DFT results

At the revTPSS level, Ba2ZrTiO6 (P4/mmm) shows a volume of the conventional unit cell of 139.2 Å³ and a number of formula units Z of 1.
At the GGA-PBEsol level, InTe (Immm) shows a cell volume (Z = 4) of 232.3 Å³ and a volume per atom of 29.04 Å³.
According to r2SCAN meta-GGA, CoRh₅Ir₄ (P4/mmm) has a unit cell volume of 136.9 Å³ and a number of atoms in the cell of 10.
At the GGA-PBEsol level, Nb₄WCN₄ (P-6m2) shows a unit cell volume (10 atoms) of 106.3 Å³.
At the PET-OMat-S+D3(BJ) (machine-learned potential) level, Ga3SeS2 (P-1) shows a unit cell volume of 271.1 Å³ and a number of atoms in the cell of 12.
According to GGA-PBEsol, TiTaHfRu₃ (P3m1) has a cell volume of 92.30 Å³ and a number of atoms in the cell of 6.
At the MACE-MPA-0 (machine-learned potential) level, Rb₄ZrSe₄ (P-43m) shows a volume of the conventional unit cell of 340.9 Å³, a number of formula units Z of 1 and a volume per atom of 37.88 Å³.
According to GGA-PBEsol, Ba2ZrMnO6 (Fm-3m) (remark: not the ground state) has a unit-cell volume of 515.5 Å³ and a number of atoms in the cell of 40.
At the HSE06 hybrid DFT level, Li2NiO2 (P-3m1) shows a cell volume of 41.46 Å³, a number of formula units Z of 1 and a volume per atom of 8.293 Å³.
At the HSE06 hybrid DFT level, Cs4NaPbNS3 (P1) shows a unit-cell volume (30 atoms) of 1109 Å³.
According to r2SCAN meta-GGA, Ir3Ge (Pm-3m) has a cell volume V of 57.21 Å³ and a number of formula units Z of 1.
At the r2SCAN+rVV10 level, La₁₀Bi₃Te₃ (P-62m) shows a volume of the conventional unit cell (16 atoms) of 527.2 Å³ and a volume per atom of 32.95 Å³.
According to r2SCAN meta-GGA, Ca₂HfO₄ (Pbam) has a unit cell volume (14 atoms) of 183.0 Å³ and a volume per atom of 13.07 Å³.
At the HSE06+D3 level, C15 NbCo2 (Fd-3m) shows a cell volume of 313.7 Å³ and a number of formula units Z of 8.
According to GGA-PBE, GdRu₄Si₃B (P4/nmm) has a volume of the conventional unit cell (18 atoms) of 252.5 Å³.
At the MACE-MPA-0 (machine-learned potential) level, LaAsO₃ (P2₁/m) shows a unit-cell volume (10 atoms) of 146.2 Å³.
According to SevenNet-l3i5 (machine-learned potential), Ag₂BrI (C2/m) has a unit cell volume of 656.8 Å³ and a number of atoms in the cell of 24.
According to GGA-PBEsol, LiNbO3-type LiTaO₃ has a cell volume V (hexagonal axes, 30 atoms) of 315.1 Å³.
At the GGA-PBE level, Cs₁₂BiSb₃ (Pm-3m) shows a volume of the conventional unit cell of 828.4 Å³ and a number of atoms in the cell of 16.
At the r2SCAN meta-GGA level, GeSi₃O₈ (P-4m2) shows a unit cell volume of 213.6 Å³ and a number of atoms in the cell of 12.
According to GGA-PBE, Na₇LiB₄O₁₀ (P1) has a unit cell volume of 254.6 Å³, a number of atoms in the cell of 22 and a volume per atom of 11.57 Å³.
At the MACE-MPA-0 (machine-learned potential) level, hexagonal Laves phase TiFe₂ shows a volume of the conventional unit cell (Z = 4) of 154.8 Å³.
According to GFN1-xTB (tight binding), BN (P6₃/mmc) has a volume of the conventional unit cell of 36.75 Å³, a number of formula units Z of 2 and a volume per atom of 9.187 Å³.
At the PET-OMAD-S (machine-learned potential) level, Ir₃Pd₃Ge₂Si (P-6) shows a unit cell volume (Z = 1) of 130.9 Å³.